* Pb3La (space group Pm-3m), at a pressure of 4 GPa: r²SCAN+D3(BJ) (remark: doubtful) mean Fermi velocity ⟨v_F⟩ 5.778 10⁵ m/s
* SnBiAu2 (space group P-6m2): AM05 (remark: doubtful) mean Fermi velocity ⟨v_F⟩ 7.807 10⁵ m/s
* Cu3Au-type Cu3Pd, initial space group: Pm-3m: r2SCAN (remark: doubtful) mean Fermi velocity ⟨v_F⟩ 6.783 10⁵ m/s
* AuCu3-type In3Y: r2SCAN (remark: doubtful) mean Fermi velocity ⟨v_F⟩ 6.712 10⁵ m/s
* hcp Mg, under biaxial strain of +1.5% in the (10-10) plane: PBEsol (remark: doubtful) mean Fermi velocity ⟨v_F⟩ 9.403 10⁵ m/s, E_strain 0.611 meV atom⁻¹
* AlCuPt2 (space group P4/mmm): PBEsol (remark: doubtful) mean Fermi velocity ⟨v_F⟩ 5.721 10⁵ m/s
* Sn2Pb (space group Fm-3m): SCAN (remark: doubtful) mean Fermi velocity ⟨v_F⟩ 7.935 10⁵ m/s
* CsCl-type LiAg (space group Pm-3m): PBE (remark: doubtful) mean Fermi velocity ⟨v_F⟩ 8.762 10⁵ m/s
* CsCl-type AlCo, under uniaxial strain of +1% in the [001] direction: optB86b-vdW (remark: doubtful) mean Fermi velocity ⟨v_F⟩ 2.877 10⁵ m/s
* GaCuTi2 (space group P4/mmm), cell parameters taken from Ti2CuAl: vdW-DF (remark: doubtful) mean Fermi velocity ⟨v_F⟩ 2.530 10⁵ m/s
* L1₁-ordered CuPt, under uniaxial strain of +1.5% in the [0001] direction: PBEsol mean Fermi velocity ⟨v_F⟩ 7.656 10⁵ m/s, direction-averaged ω_p 7.138 eV, ħω_p,ab 7.919 eV, Drude ħω_p (c-axis component) 5.236 eV, orientationally averaged ρλ figure of merit 7.987 10⁻¹⁶ Ω m², ρ_0λ within the basal plane 6.684 10⁻¹⁶ Ω m²
* Ir2AgNi (space group P4/mmm), cell parameters taken from NiAgCu2: PBEsol (remark: doubtful) mean Fermi velocity ⟨v_F⟩ 3.359 10⁵ m/s